First-principles data

| compound | space group | system | method | remark | result |
|---|---|---|---|---|---|
| DyPS4 | I4_1/acd | Hf replacing Dy (Hf_{Dy}), 8a site at x = 0, y = 0.25, z = 0.38, growth conditions giving the lowest defect formation energy | r2SCAN with HSE06 band edges | further charges may be stable | formation energy with Fermi level at valence band top (charge +1) -0.47 eV; formation energy with Fermi level at valence band top (charge -1) 4.27 eV |
| β-Ga2O3 | C2/m | As on Ga's site, site 4i at 0.34 0 0.19, in the growth that favours it most | r2SCAN with HSE06 band edges | further charges may be stable | formation energy with Fermi level at valence band top (charge +2) -3.97 eV; formation energy with Fermi level at valence band top (charge +1) -0.94 eV; formation energy with Fermi level at valence band top (charge 0) 1.76 eV |
| Ba2ZnN2 | I4/mmm | Ba vacancy defect (v_{Ba}), at the chemical potential limit most favorable to the defect | r2SCAN with HSE06 band edges | further charges may be stable | formation energy with Fermi level at valence band top (charge +2) 2.27 eV; formation energy with Fermi level at valence band top (charge +1) 3.34 eV; formation energy with Fermi level at valence band top (charge 0) 3.98 eV; formation energy with Fermi level at valence band top (charge -2) 4.81 eV |
| MgTiIrAl | F-43m | Ga on Al's site, in the growth that favours it most | r2SCAN with HSE06 band edges | - | formation energy with Fermi level at valence band top (charge 0) 0.03 eV |